First-principles data

crystal & space group & measured & functional & calculated band gap [eV] \\
\hline
Ba$_8$InGa$_2$ intermetallic & C2/m, no. 12 & - & r²SCAN & 0.0 \\
InSb & P42/mnm & InSb (zincblende, F-43m): band gap = 0.17 eV (300 K) & r2SCANh & 0.5 \\
MoRuZn intermetallic & I4mm, no. 107 & - & r²SCAN & 0.0 \\
lithium copper scandium oxide Li$_2$CuScO$_4$ & I-4m2, no. 119 & - & HSE06 & 1.9 \\